Calculated properties

According to r2SCAN+rVV10, R-3c GaBO3(10-11) on P42/ncm AuBr(001) has a W_sep of 0.241 J m-2, a closest atomic contact across the interface of 2.89 Å and an interface dipole Δ of 0.432 eV.
According to r2SCAN+rVV10, ζ-Fe2N-type V2C(110) covered by Cu(111) has a W_sep of 3.24 J m-2, a work of adhesion (limited to the metal's work of cohesion) of 3.24 J m-2, an equilibrium wetting angle θ_eq of 42 degrees and an interfacial distance of 1.75 Å.
At the r2SCAN+rVV10 level, GaSb(110) (F-43m) deposited on HfO2(100) (P42/nmc) shows a W_sep of 0.843 J m-2, a closest atomic contact across the interface of 1.83 Å and an interface dipole Δ of 1.41 eV.
At the r2SCAN+rVV10 level, Si2CN4(100) (Aea2) deposited on MgTe(10-10) (P63mc) shows a W_sep of 0.731 J m-2, a closest atomic contact across the interface of 2.07 Å and an interface dipole Δ of -0.890 eV.
According to r2SCAN+rVV10, GaP(110) (F-43m) deposited on XeIF7(112) (I4/m) has a W_sep of 1.08 J m-2, a closest atomic contact across the interface of 1.60 Å and an interface dipole Δ of -0.79 eV.
According to r2SCAN+rVV10, I41/amd Sn(100) on R-3m Sb(0001) has a W_sep of 0.514 J m-2, a closest atomic contact across the interface of 3.10 Å and a junction contact potential of 0.0151 eV.
According to r2SCAN+rVV10, La4O4Se3(100) (Amm2) deposited on SrAgP(10-10) (P63/mmc) has a W_sep of 0.62 J m-2, a closest atomic contact across the interface of 2.20 Å and an interface dipole Δ of 0.01 eV.
According to r2SCAN+rVV10, Bi4Si3O12(110) (I-43d) deposited on SiC(110) (F-43m) has a W_sep of 1.84 J m-2, a closest atomic contact across the interface of 1.67 Å and an interface dipole Δ of -1.66 eV.
According to r2SCAN+rVV10, La2O2S(01-11) (P-3m1) deposited on PrSF(001) (P4/nmm) has a W_sep of 1.04 J m-2, a closest atomic contact across the interface of 2.42 Å and an interface dipole Δ of -1.49 eV.
At the r2SCAN+rVV10 level, P63/mmc BN(0001) on P63/mmc MoTe2(0001), fit 2 shows a W_sep of 0.340 J m-2, a closest atomic contact across the interface of 3.65 Å and an interface dipole Δ of -0.237 eV.
According to r2SCAN+rVV10, Si3Ge(110) (P-4m2) [diamond structure (100)] deposited on AlNbO4(001) (C2/m) has a W_sep of 0.631 J m-2, a closest atomic contact across the interface of 1.74 Å and an interface dipole Δ of 1.13 eV.
At the r2SCAN+rVV10 level, CaBr2(100) (Pnnm) deposited on RuAl2(101) (Fddd) shows a W_sep of 0.347 J m-2, a closest atomic contact across the interface of 2.57 Å and an interface dipole Δ of 0.888 eV.
At the r2SCAN+rVV10 level, P-3m1 Ho2O2Se(01-11) on Pbcn MgTe2O5(010) shows a W_sep of 0.95 J m-2, a closest atomic contact across the interface of 1.94 Å and an interface dipole Δ of 0.01 eV.
At the r2SCAN+rVV10 level, Pmmn CuTe(001) on Fm-3m KBr(110), fit 3 (remark: this method failed a lab check: work of separation) shows a W_sep of 0.213 J m-2.
According to r2SCAN+rVV10, InGaN2(100) (Pmc21) [wurtzite (11-20)] deposited on TlAsS2(001) (P21/c) has a W_sep of 1.06 J m-2, a closest atomic contact across the interface of 1.90 Å and an interface dipole Δ of -0.0525 eV.
At the r2SCAN+rVV10 level, AlGaAs2(100) (P-4m2) [zincblende (110)] deposited on AlInP2(100) (P-4m2) [zincblende (110)] shows a W_sep of 2.13 J m-2, a minimum atom–atom separation across the interface of 2.36 Å and an interface dipole Δ of -0.10 eV.